According to r2SCAN meta-GGA, monoclinic Sn$_3$Rh$_4$Te (Pm) has a resistivity times mean free path along worst axis of 64.2 ×10⁻¹⁶ Ω m². At the r2SCAN meta-GGA level, orthorhombic IrY$_3$B$_7$ (Cmcm) shows a resistivity times mean free path along worst axis of 38.7 ×10⁻¹⁶ Ω m². According to r2SCAN meta-GGA, tetragonal Mg$_3$Ca$_2$ (P4/mmm) has a resistivity times mean free path along worst axis of 15.0 ×10⁻¹⁶ Ω m². According to r2SCAN meta-GGA, hexagonal InAuGd (P$\bar{6}$2m) has a resistivity times mean free path along worst axis of 61.6 ×10⁻¹⁶ Ω m². At the r2SCAN meta-GGA level, orthorhombic PdY$_4$C$_2$ (Cmcm) shows a resistivity times mean free path along worst axis of 50.4 ×10⁻¹⁶ Ω m² and a spin polarisation of current of 7 %. At the r2SCAN meta-GGA level, Ba3In7Ga4 (C2/m) shows a resistivity times mean free path along worst axis of 30.3 ×10⁻¹⁶ Ω m². At the r2SCAN+rVV10 level, K8CaPo6 (I-42m) shows a resistivity times mean free path along worst axis of 519 ×10⁻¹⁶ Ω m². At the r2SCAN meta-GGA level, tetragonal AuPd$_{14}$Sc (P4/mmm) shows a resistivity times mean free path along worst axis of 10.6 ×10⁻¹⁶ Ω m².